Simulation summary

| Crystal | Symmetry | System | measured | Method | Remark | Result |
|---|---|---|---|---|---|---|
| CsSbS2 | C2/c, No. 15 | - | - | DFT-r2SCAN | - | density 3.56 g/cm³; formation energy ΔEcp relative to the most competing phases 10 meV/atom; E_coh 3.16 eV atom⁻¹ |
| SiSn | P-6m2, No. 187 | (0001) plane strained biaxially by +2.25%, remaining dimensions unchanged | - | DFT-r2SCAN | - | ⟨dNN⟩ 2.516 angstrom; shortest Sn–neighbor distance in the first coordination shell 2.647 angstrom; maximum first-shell bond length around tin 2.863 angstrom |
| CsMnCrTe2 | I-4m2, No. 119 | - | - | r2SCAN+rVV10 | - | density 5.34 g/cm³; formation energy ΔEcp relative to the most competing phases 11 meV/atom; E_coh 3.38 eV atom⁻¹ |
| diamond (C), doped with 10^19.3 cm⁻³ B, grown at 1700 °C | - | - | - | r2SCAN | in holes, at the solubility limit | base-10 logarithm of the doping limit per cm³ 20.28 |
| Al3AsP2 | Cmc21 | - | - | HSEsol | doubtful: it includes the strain energy of another functional's geometry | ΔH_mix relative to AlP (P63mc) and AlAs (P63mc) 1.932 meV/atom |
| K3Mo2Br3Cl6 | P1, No. 1 | - | - | r2SCAN+U+rVV10 | - | maximum on-site magnetic moment 2.05 μ_B; volume magnetization μ0M 0.00 T; energy by which FM order is favored over the best competing order -30 meV per magnetic atom |
| TaMoN2 | P-6m2, No. 187 | - | - | DFT-PBEsol | - | elastic constant C13 218.7 GPa; elastic constant C33 770.1 GPa; elastic constant C44 160.3 GPa; ħω_p (directional average) 5.421 eV; ab-plane unscreened plasma frequency 5.266 eV; intraband plasma frequency ωp (E ∥ c) 5.718 eV |
| Mg4SnGe | P4/mmm | - | - | revPBE | - | volume per atom 24.9 Å^3/atom |
| Fe3NiN | P4/mmm | - | Fe3NiN (fcc): saturation moment per atom = 1.43 μB | DFT-PBE | - | maximum on-site magnetic moment 3.02 μ_B; volume magnetization μ0M 1.75 T; magnitude of the spin polarization at the Fermi level 35 %; energy by which FM order is favored over the best competing order 73 meV per magnetic atom |
| FeO | R-3m | - | FeO (wüstite, Fm-3m): density = 5.7 g/cm³ | r2SCAN+U | - | density 4.99 g/cm³; formation energy ΔEcp relative to the most competing phases 153 meV/atom; N(EF) 0.71 per eV per atom |
| Sr3Co3O8 | P-3, No. 147 | - | - | r2SCAN+U | - | magnetic moment per atom 0.50 μ_B/atom |
| Cs2NF | Imm2, No. 44 | - | - | PET-MAD-S 1.6 (machine-learned potential) | - | wavenumber of the lowest-lying optical phonon at the Brillouin zone centre (negative if imaginary) -178.8 cm⁻¹ |
| rutile-type TaO2 | - | - | - | DFT-r2SCAN | - | lowest plasma energy ħω_p over all polarisations 2.98 eV; solar absorption efficiency of a flat surface 53 %; daylight transmittance at a film thickness of 200 nm 5 % |
| NaSr4 | P63/mmc | - | - | phonons alone in r2SCAN, at 300 K | - | electron mean free path λ at 300 K (r2SCAN) 18.4 nm |
| wurtzite LiBr | - | - | LiBr (NaCl type, Fm-3m): formation enthalpy = -83.9 kcal/mol, or -1.82 eV/atom (298 K) | DFT-r2SCAN | - | formation enthalpy -1.74 eV atom⁻¹ |
| TaW2SbS6 | C2/m, No. 12 | NM calculation | - | optB86b-vdW | - | density 7.22 g/cm³; N(EF) 0.051 per eV per atom |